We ran a learned potential, on a structure that the potential relaxed and DFT didn't on Ag7GdFeV7O8F32 in P1 and found that its mean atomic volume of the structure optimised with a machine-learned potential and not with DFT is 12.76 Å³ per atom, its formation energy from a machine-learning potential on its own relaxed structure without DFT relaxation is -2.392 eV/atom and its MLIP energy above competing phases (MLIP-relaxed structure, no DFT relaxation) is 43 meV atom⁻¹.

We ran a learned potential, on a structure that the potential relaxed and DFT didn't on the sodium molybdenum oxide Na48MoO27 in F-43m and found that its mean atomic volume of the structure optimised with a machine-learned potential and not with DFT is 14.59 Å³ per atom, its formation energy from a machine-learning potential on its own relaxed structure without DFT relaxation is -1.418 eV/atom and its MLIP energy above competing phases (MLIP-relaxed structure, no DFT relaxation) is 82 meV atom⁻¹.

We ran a learned potential, on a structure that the potential relaxed and DFT didn't on the barium calcium oxide Ba3CaO8 in C2/m and found that its mean atomic volume of the structure optimised with a machine-learned potential and not with DFT is 15.14 Å³ per atom, its formation energy from a machine-learning potential on its own relaxed structure without DFT relaxation is -2.176 eV/atom and its MLIP energy above competing phases (MLIP-relaxed structure, no DFT relaxation) is 47 meV atom⁻¹.